Calculations on Cs2SrI4 (space group Pbca) with r²SCAN yield a volume of the conventional unit cell of 1584 Å³ and a number of atoms in the cell of 28.

With GFN1-xTB (tight binding), we obtain for InN (space group F-43m) a cell volume of 139.3 Å³ and a number of formula units Z of 4.

Calculations on Co3Fe11Zn2 (space group Pm-3m) with r²SCAN yield a cell volume V of 188.2 Å³ and a number of atoms in the cell of 16.

Calculations on GeO7SnY2 (space group Cm) with MACE-MPA-0 (machine-learned potential) yield a unit cell volume (Z = 2) of 337.9 Å³.

Calculations on C3MoTa2 (space group C2/m) with r²SCAN yield a unit cell volume (24 atoms) of 262.1 Å³.

Calculations on Pt6AlSn (space group P4/mmm) with r²SCAN yield a cell volume V of 124.1 Å³ and a number of formula units Z of 1.

With GGA-PBEsol, we obtain for Hg4SSeTe3Zn (space group Cm) a conventional cell volume of 594.5 Å³ and a number of atoms in the cell of 20.

With r²SCAN+rVV10, we obtain for La4In2O (space group I4/mmm) a unit-cell volume of 417.6 Å³ and a number of atoms in the cell of 14.

Calculations on Ta3Mo (space group P4/mmm) with r²SCAN yield a cell volume V (4 atoms) of 69.32 Å³.

Calculations on MoN2 (molybdenum dinitride) (space group Fd-3m) with r²SCAN yield a cell volume V (Z = 8) of 608.5 Å³.

Calculations on HfSe4Ti (space group P2/m) with vdW-DF2 yield a unit cell volume of 159.1 Å³ and a number of formula units Z of 1.

With HSE06, we obtain for Br2Cl2Cs2Pb (space group I4/mmm) a cell volume V of 590.0 Å³ and a number of atoms in the cell of 14.

With GGA-PBEsol, we obtain for Co2MnZn (space group Fm-3m) a volume of the unit cell of 175.6 Å³ and a number of formula units Z of 4.

With AM05, we obtain for AgAsO3 (space group C2/m) a volume of the unit cell of 250.6 Å³ and a number of formula units Z of 4.

Calculations on HfTiNi2Si8 (space group P2/m) with AM05 yield a volume of the unit cell (12 atoms) of 177.4 Å³.

With r²SCAN, we obtain for In3S4 (space group C2/m) a conventional cell volume of 319.2 Å³ and a number of atoms in the cell of 14.

With r²SCAN, we obtain for inverse spinel cobalt ferrite (space group Imma) a cell volume V (Z = 4) of 289.8 Å³.

With WC, we obtain for Ni2GeSi (space group P21/c) a unit cell volume (16 atoms) of 202.0 Å³ and a volume per atom of 12.63 Å³.

Calculations on C3Ta2Zr (space group Immm) with MACE-MPA-0 (machine-learned potential) yield a cell volume V (12 atoms) of 140.6 Å³ and a volume per atom of 11.71 Å³.

With GGA-PBEsol, we obtain for AlCuIn4S8 (space group P-42m) a unit cell volume (14 atoms) of 328.5 Å³.

With PET-OMat-S (machine-learned potential), we obtain for CaMgCo4S8 (space group F-43m) a conventional cell volume (Z = 4) of 988.7 Å³.

With GGA-PBEsol, we obtain for BC3Ga4V8 (space group R3m) a volume of the unit cell (hexagonal axes, Z = 3) of 566.4 Å³ and a volume per atom of 11.80 Å³.

Calculations on O9Pb3Ti2Zr (space group Pmm2) with SevenNet-l3i5 (machine-learned potential) yield a unit cell volume (Z = 1) of 217.2 Å³.

With r²SCAN+D3(BJ)-ATM, we obtain for Ga2IrSc (space group Cmcm) a unit-cell volume (Z = 4) of 264.5 Å³.

With PET-OMAD-S (machine-learned potential), we obtain for CSn7 (space group P-43m) a conventional cell volume of 232.3 Å³, a number of formula units Z of 1 and a volume per atom of 29.04 Å³.

Calculations on CsPbI3 (caesium lead iodide) (space group Pm-3m) with GGA-PBEsol yield a cell volume (Z = 1) of 243.2 Å³.

Calculations on InGa2N3 (space group P3m1) with PET-MAD-S 1.6 (machine-learned potential) yield a unit cell volume (6 atoms) of 76.48 Å³.

With MACE-MPA-0 (a learned potential that was trained on PBE), at its own relaxed structure and not DFT's, we obtain for Ge3Ta5 (space group I4/mcm) a unit cell volume (Z = 4) of 529.6 Å³.

Calculations on InPd2Zr (space group Fm-3m) with r²SCAN0 yield a volume of the conventional unit cell of 281.1 Å³ and a number of formula units Z of 4.

With r²SCAN+rVV10, we obtain for BCsK2S3 (space group Pmmn) a unit cell volume of 426.9 Å³ and a number of atoms in the cell of 14.

With PBE+D3(BJ), we obtain for AlB5N6 (space group R32) a volume of the conventional unit cell (hexagonal axes, Z = 3) of 342.3 Å³ and a volume per atom of 9.509 Å³.

With GGA-PBE, we obtain for wurtzite GaP (space group P63mc) a cell volume (Z = 2) of 83.36 Å³.